According to r2SCAN+rVV10, Mg4Se3S (Pmn21) (at 300 K) has a phonon frequency below which 50% of the heat is carried of 46 cm-1 and a phonon frequency below which 90% of the heat is carried of 102 cm-1.
At the r²SCAN level, a lanthanum–fluorine defect pair (LaAl–FO) in corundum (Al₂O₃) shows a (2+/+) defect level above the top of the valence band of -0.10 eV and a (+/-) defect level above the top of the valence band of 6.17 eV.
According to r²SCAN, orthorhombic PrCuGe₂ (Cmcm) has a reflectance at 450 nm of 52 %, a reflectance at 550 nm of 57 %, a reflectance at 633 nm of 59 % and a reflectance at 650 nm of 60 %.
At the r²SCAN level, orthorhombic Mg₃Ga₄Al₄ (Immm) shows a distance between the nearest gallium and aluminum atoms of 2.53 Å and a distance between the nearest magnesium and gallium atoms of 2.89 Å.
At the r²SCAN level, trigonal InAlIrO₆ (P3̄1c) shows a ΘCW of -469 K.
At the r2SCAN+rVV10 level, trigonal NaCaScBr₆ (P3̄1c) shows an unsigned quadrupole coupling constant (QCC) of Ca of 0.595 MHz, a Ca NQR frequency ν_NQR (highest line) of 0.128 MHz, a principal EFG component Vzz at the Sc site of -0.153 ×10²¹ V/m², a quadrupole asymmetry parameter for scandium of 0.00, an unsigned quadrupole coupling constant (QCC) of Sc of 0.814 MHz and a Sc NQR frequency ν_NQR (highest line) of 0.174 MHz.
According to TASK, BaCaPt2O6 (Amm2) has a harmonic mean of the directional hole effective masses of 2.093 mₑ.
According to r²SCAN, hexagonal Ti₅VGa₃ (P6₃/mcm) has a distance between the nearest titanium and gallium atoms of 2.59 Å, a dNN(Ti–Ti) of 2.70 Å and a dNN(V–V) of 2.70 Å.
According to r²SCAN, cubic YScZnGa (F4̄3m) has an average atomic basin volume of yttrium from Bader analysis of 16.5 Å^3, an average atomic basin volume of scandium from Bader analysis of 13.1 Å^3, an average atomic basin volume of zinc from Bader analysis of 24.4 Å^3 and an average atomic basin volume of gallium from Bader analysis of 28.3 Å^3.
At the r²SCAN level, orthorhombic Na₃NpO₄ (Fmmm) shows a me* (DOS) of 14 mₑ, an effective conduction band density of states (300 K) of 1.4e+21 per cm³, an E(next same-spin CB) − E(lowest CB) of 0.06 eV, a mh of 8.8 mₑ, a valence-band density-of-states effective mass of 13 mₑ and an effective valence band density of states (300 K) of 1.2e+21 per cm³.
According to r²SCAN, orthorhombic Hf₆CdAg₅ (Cmm2) has a frequency of the lowest Γ-point optical mode (negative values denote imaginary frequencies) of 51.97 cm-1.
At the r²SCAN level, L10 CuAu (P4/mmm) shows a net magnetic moment μ of 0.00 μ_B/atom.
At the r²SCAN level, Mg3BN3 (P4/mmm) (at 4 GPa) shows a frequency of the lowest Γ-point optical mode (negative values denote imaginary frequencies) of 151.5 cm-1, a directionally averaged lattice thermal conductivity κL at 300 K of 22.39 W/(m K), a κ_lat ⊥ c at 300 K of 25.65 W/(m K), a c-axis κ_lat at 300 K of 15.87 W/(m K) and an average lattice thermal conductivity of the isotopically pure crystal at 300 K of 23.26 W/(m K).
According to r2SCAN+rVV10 shifted to the HSE06 gap, tetragonal CuZn₂GaTe₄ (I4̄2m) has a calculated excess of the optical onset over the energy gap of 0.06 eV, a lowest photon energy with direct absorption coefficient α_dir ≥ 10 μm⁻¹ of 2.52 eV, an α at 589 nm (direct transitions only) of 3.6 per μm and an ideal solar cell efficiency for a 0.5 μm thick absorber with direct absorption only of 25.4 %.
At the r2SCAN with HSE06 band edges level, oxygen-site carbon (CO) in 2H-CuInO₂ (P6₃/mmc) shows a 0–0 transition energy for hole capture starting from charge state -1 of 1.28 eV, a lattice relaxation energy for hole capture by the -1 charge state of 0.29 eV, an average phonon energy for hole capture in charge state -1 of 39 meV, a lower limit of the Huang-Rhys parameter for hole capture at q = -1 of 7.3, a classical barrier height Eb for nonradiative h⁺ capture at q = -1 of 0.87 eV and a peak photon energy emitted if hole capture by the -1 charge state is radiative of 1.00 eV.
At the r²SCAN level, hexagonal NdCuIn (P6̄2m) shows a reflectance at 450 nm of 47 %, a reflectance at 550 nm of 55 %, a reflectance at 633 nm of 50 % and a reflectance at 650 nm of 51 %.
At the r²SCAN level, potassium-site silver (AgK) in tetragonal KFeO₂ (I4̄2d) (1 out of 8) shows a total spin moment per cell of 0.000 μB and a maximum spin magnetic moment on a single atom of 3.644 μB.
At the r2SCAN with HSE06's shift level, amorphous Zr39Hf37La24 oxynitride with 29% N (remark: a learned potential made the glass) shows a calculated Tauc band gap of 3.482 eV and a n at 633 nm of 2.357.
According to r²SCAN, D019 Fe₃Ga has an enthalpy of formation of -0.09 eV per atom.
According to r2SCAN with HSE06 band edges, oxygen-site fluorine (FO) in 1:2 ordered perovskite Ba₃MgTa₂O₉ (6i site at (0.17, 0.83, 0.68)) (remark: further charges may be stable) has a 0–0 transition energy for hole capture starting from charge state 0 of 4.36 eV, a lattice relaxation energy for hole capture by the 0 charge state of 0.89 eV, an average phonon energy for hole capture in charge state 0 of 79 meV, a lower limit of the Huang-Rhys parameter for hole capture at q = 0 of 11.2, a classical barrier height Eb for nonradiative h⁺ capture at q = 0 of 3.38 eV and a peak photon energy emitted if hole capture by the 0 charge state is radiative of 3.47 eV.
At the LDA level, neutral aluminum on the magnesium site (AlMg) (site 3 of 3) in orthorhombic Mg₅In₆Al (Immm) (36-atom simulation cell) shows a DOS near EF (about ±0.4 eV) of 0.400 states/eV per atom.
According to r²SCAN, monoclinic Ba₂Ga₂Ge₂As (C2/m) has a principal EFG component Vzz at the Ba site of 9.66 ×10²¹ V/m², a quadrupole asymmetry parameter for barium of 0.41, an unsigned quadrupole coupling constant (QCC) of Ba of 55.1 MHz, a Ba NQR frequency ν_NQR (highest line) of 28.3 MHz, a principal EFG component Vzz at the Ga site of -3.86 ×10²¹ V/m² and a quadrupole asymmetry parameter for gallium of 0.30.
According to r²SCAN, ScGa2 on diamond(001) has an interface energy E_int of 3.50 J/m2.
At the HSE06+D3 level, a 2D form of orthorhombic Ga₂S₃ (Cmc2₁) (1 monolayer) shows a cleaving energy of 0.24 J/m2.
At the HSE06 + spin-orbit coupling level, the In₀.₃₇₅Al₀.₃₇₅Ga₀.₂₅P₀.₉₃₇₅Sb₀.₀₆₂₅–Ge heterointerface on Ge(110) (remark: this method failed a lab check: barrier for electrons) shows a conduction band offset (Ge relative to In₀.₃₇₅Al₀.₃₇₅Ga₀.₂₅P₀.₉₃₇₅Sb₀.₀₆₂₅) of -0.254 eV.
According to HSE06 + spin-orbit coupling, mobile electrons in 4H-SiC (P6₃mc) has a S at carrier concentration 1e+18 cm⁻³ and T = 300 K of -459 uV/K, a S at carrier concentration 1e+19 cm⁻³ and T = 300 K of -265 uV/K and a S at carrier concentration 1e+21 cm⁻³ and T = 300 K of -43 uV/K.
At the r2SCAN+U level, triclinic Ni₆O₇ (P1̄) (for T = 600 K) shows a 50% quantile of the κL-weighted phonon frequency distribution for a 100 nm grain size of 92 cm-1 and a 90% quantile of the κL-weighted phonon frequency distribution for a 100 nm grain size of 204 cm-1.
According to r²SCAN, α-Zn₂SiO₄ has a me* of 0.39 mₑ.
According to r²SCAN, monoclinic Ba₄Pt₂Au₅ (P2/m) has a CIE 1976 lightness of 69, an a* value of 2, a b* of 3 and a CIELAB chroma C* of 3.
At the r²SCAN level, La6CoIn2N (P-1) shows a N_5d(EF) of La in states/(eV·La atom) of 0.58, a N_4f(EF) of La in states/(eV·La atom) of 0.068, a N_3d(EF) of Co in states/(eV·Co atom) of 0.14, a N_5s(EF) of In in states/(eV·In atom) of 0.008, a N_5p(EF) of In in states/(eV·In atom) of 0.38 and a N_2p(EF) of N in states/(eV·N atom) of 0.15.
According to r²SCAN, monoclinic Na₂LaSmS₄ (P2/m) has a distance between the nearest samarium and sulfur atoms of 2.82 Å, a distance between the nearest lanthanum and sulfur atoms of 2.88 Å and a distance between the nearest sodium and sulfur atoms of 2.94 Å.
At the HSE level, orthorhombic Ba₂Ti₅O₉ (Pmm2) shows a largest magnitude of the magnetisation integrated over one Ti-centred atomic sphere of 0.64 μB.